DFT results

[the study of a defect (r²SCAN, against HSE06's band edges)] Al3Cd2Cu3Se2Te8Zn2 in C2, #5, interstitial H: E_form (mid-gap Fermi level, growth conditions favoring the defect) = 1.54 eV
[the study of a defect (r²SCAN, against HSE06's band edges)] Al2PI2Br in I-42d, Te on I's site: E_form (mid-gap Fermi level, growth conditions favoring the defect) = 0.79 eV
[the study of a defect (r²SCAN, against HSE06's band edges)] monoclinic Dy2O3 in C2/m, interstitial Co: E_form (mid-gap Fermi level, growth conditions favoring the defect) = 2.45 eV, ΔE_f of the interstitial (E_F at mid-gap, μ of the pure element) = 2.45 eV
[the study of a defect (r²SCAN, against HSE06's band edges)] Ge64Pt in R-3m, #166, interstitial H: E_form (mid-gap Fermi level, growth conditions favoring the defect) = 1.35 eV
[the study of a defect (r²SCAN+rVV10, against HSE06's band edges)] ordered In0.125Ga0.875Sb in F-43m, #216, Ca dopant on an In site: E_form (mid-gap Fermi level, growth conditions favoring the defect) = 2.15 eV, E_form (lowest-energy defect site, midgap E_F, growth conditions favouring the defect) = 2.15 eV
[the study of a defect (r²SCAN, against HSE06's band edges)] O2Si in R-3c, #167, interstitial Cu: E_form (mid-gap Fermi level, growth conditions favoring the defect) = 2.19 eV, formation energy of interstitial Cu at mid-gap, referenced to elemental Cu = 2.19 eV
[the study of a defect (r²SCAN, against HSE06's band edges)] Be4PoTe3 in Pmn21, #31, interstitial H: E_form (mid-gap Fermi level, growth conditions favoring the defect) = 1.36 eV
[the study of a defect (r²SCAN, against HSE06's band edges)] chalcopyrite GeSb2Zn in I-42d, #122, interstitial Na: E_form (mid-gap Fermi level, growth conditions favoring the defect) = 0.91 eV, ΔE_f of the interstitial (E_F at mid-gap, μ of the pure element) = -0.03 eV